Calculated properties

tetragonal CoTi [P4/mmm, No. 123], on the lattice of CoMn | PBEsol+DMFT | Sommerfeld constant 11.338 mJ/(mol K²)
WMoVSe6 [Cm], sheet, 1 layer | PBEsol+DMFT | Sommerfeld constant 48.339 mJ/(mol K²)
LaScPd2Ga2, (10-10) film, about 12 Å thick, with Al for the outermost Ga | PBEsol+DMFT | Sommerfeld constant 10.938 mJ/(mol K²)
tetragonal Ni₂Co₃ [I4/mmm, No. 139] | PBEsol+DMFT | Sommerfeld constant 162.95 mJ/(mol K²)